First-principles data

r2SCAN meta-GGA gives rock-salt SrTe (Fm-3m) a cell volume V (Z = 4) of 301.6 Å³ and a volume per atom of 37.70 Å³.

r2SCAN meta-GGA predicts that cubic FeVSb has a cell volume V (Z = 4) of 200.9 Å³.

DFT-LDA predicts that L10 RhV has a cell volume V (2 atoms) of 25.85 Å³.

AM05 predicts that Bi3Sb3WO12 (R3, no. 146) has a cell volume V (hexagonal axes, Z = 3) of 865.0 Å³.

r2SCAN meta-GGA predicts that Tl3K2CsF6 (C2/m, no. 12) has a cell volume V (Z = 2) of 524.6 Å³.

r2SCAN+D3(BJ) predicts that gallium(II) selenide (Cm, no. 8) has a cell volume V of 196.3 Å³ and a number of atoms in the cell of 8.

SOGGA predicts that In3Zn3Ag3TiZr2 (Cmm2, no. 35) has a cell volume V (24 atoms) of 423.5 Å³.

r2SCAN meta-GGA predicts that tantalum dinitride (P-1, no. 2) has a cell volume V (Z = 24) of 1081 Å³ and a volume per atom of 15.02 Å³.